Simulation summary

HSE06 hybrid DFT gives PtO (P63mc) a density of electronic states g(E) within roughly 0.2 eV on either side of the Fermi level of 0.489 states/eV per atom.

r2SCAN meta-GGA predicts that Ag2CuP4O12 (C2/c) has a stiffness matrix element C44 of 10.1 GPa, a stiffness matrix element C55 of 24.8 GPa, a stiffness matrix element C66 of 19.5 GPa, a stiffness matrix element C15 of 3.6 GPa, a stiffness matrix element C25 of 5.6 GPa and a stiffness matrix element C35 of -0.8 GPa.

r2SCAN meta-GGA gives Zr3CTe (Cmcm) an imaginary part of the dielectric constant due to interband transitions at 3 eV of 10 and an imaginary part of the dielectric constant due to interband transitions at 5 eV of 9.7.

HSE06 hybrid DFT predicts that NbP2O7 (P21) has a computed minimum direct band gap of 1.92 eV.

r2SCAN meta-GGA predicts that AuZn3 (Pmm2) (on the lattice of AuAg3) has a density of electronic states g(E) within roughly 0.2 eV on either side of the Fermi level of 0.262 states/eV per atom.

r²SCAN+rVV10 predicts that K3ScBr6 (P21/c) has an energy above the ground-state hull of 12 meV atom⁻¹, a cohesive energy per atom of 3.58 eV per atom and a D_calc of 3.23 g/cm³.

r²SCAN with spin–orbit coupling gives Ca6InN5 (P63/mcm) a spin splitting ΔE_VB of 0.00 meV, a valence-band spin-splitting coefficient α of 0.00 eV Å, a conduction-band spin splitting of 0.00 meV and a spin-splitting parameter α of the conduction band of 0.00 eV Å.

r2SCAN meta-GGA gives Hf2ZrNi4Sb4 (I-42m) a Frohlich constant for electrons of 0.216, a polaron binding energy E_pol (electron) of 6.5 meV, an e⁻ polaron eff. mass of 0.91 m₀ and an average ħω_LO of 30 meV.